DFT results

a-La<sub>0.82</sub>Al<sub>0.18</sub>O<sub>1.054</sub>N<sub>0.297</sub> was studied in r2SCAN with HSE06's shift (remark: a learned potential made the glass), where its calculated Tauc gap equals 3.336 eV and its refractive index at 633 nm equals 2.201. SrZnIrO<sub>5</sub> (strontium zinc iridium oxide) (space group C2/c) was studied in DFT (r2SCAN), where its volume equals 13 Å³ per atom. Ti<sub>13</sub>Ge<sub>3</sub> (titanium germanide) (space group Pmm2) was studied in DFT (r2SCAN), where its plasma frequency equals 1.37 eV, its rms Fermi velocity equals 1.21 ×10⁵ m/s, its resistivity times mean free path equals 34.4 ×10⁻¹⁶ Ω m², its lowest plasma frequency equals 1.22 eV, its highest plasma frequency equals 1.56 eV and its resistivity times mean free path along best axis equals 26.9 ×10⁻¹⁶ Ω m². Within DFT (r2SCAN), SrPdO<sub>3</sub> (strontium palladium oxide) (space group C2/m) is found to have a static permittivity of 16. Within DFT (r2SCAN), the (001) surface plane of Ca-Rh-Ga-Sn compound Ca<sub>2</sub>Rh<sub>2</sub>Ga<sub>3</sub>Sn (space group Cm) (Ga termination above CaRh and, on the other side, Ga termination above Ca) is found to have a mean surface energy of 1.12 J/m² and a mean tensile surface stress averaged over directions of 0.9 N/m. Within DFT (r2SCAN), V6FePt (space group Pm-3) is found to have a net moment of 0.0 μB per atom. LaFeO<sub>4</sub> (lanthanum iron oxide) (space group I4<sub>1</sub>/amd) was studied in r2SCAN+U, where its mean Bader basin volume (La) equals 17.7 Å³, its mean Bader basin volume (Fe) equals 8.5 Å³ and its mean Bader basin volume (O) equals 16.0 Å³. Zr2Co5AlB2 (space group P4/mbm) was studied in DFT (r2SCAN), where its bulk modulus equals 204 GPa. Within DFT (r2SCAN), the La-Sc-Zn compound La<sub>2</sub>ScZn<sub>3</sub> (space group P6<sub>3</sub>/mmc) is found to have an interband ε2 (3 eV) of 7.7 and an interband ε2 (5 eV) of 8.2. the Ni-Rh-Pd compound NiRh<sub>4</sub>Pd (space group P4/mmm) was studied in r2SCAN + SOC, where its orbital moments (spins along c, Ni) equals 0.074 μB and its orbital moments (spins along [110], Ni) equals 0.056 μB. the Zr-Al-Sn compound Zr<sub>6</sub>AlSn (space group P-6m2) was studied in DFT (r2SCAN), where its field gradient Vzz (Al) equals -0.12 ×10²¹ V/m², its field gradient's asymmetry (Al) equals 0.00, its quadrupole coupling size (Al) equals 0.433 MHz, its highest NQR line (Al) equals 0.130 MHz, its field gradient Vzz (Sn) equals -0.29 ×10²¹ V/m² and its field gradient's asymmetry (Sn) equals 0.00. Within r2SCAN+rVV10, Co4Ni3 (space group P63/m) is found to have a bulk modulus of 232 GPa. Rb<sub>2</sub>KCaF<sub>5</sub> (rubidium potassium calcium fluoride) (space group P4/mmm) was studied in DFT (r2SCAN), where its volume equals 20 Å³ per atom. Within EAM (force field), the Fe-Pd-Pt compound FePdPt<sub>2</sub> (space group P4/mmm) (remark: without LO-TO splitting) is found to have a top optical phonon of 219 cm⁻¹. Within r2SCAN+rVV10, PtP<sub>2</sub>S<sub>6</sub> (space group C2) (600 K) is found to have a median speed (heat carriers along the worst direction) of 1.6 km/s and a median lifetime (heat carriers along the worst direction) of 29 ps. Pb<sub>4</sub>SnS<sub>5</sub> (lead tin sulfide) (space group R-3m) was studied in DFT (r2SCAN), where its bulk modulus equals 58 GPa.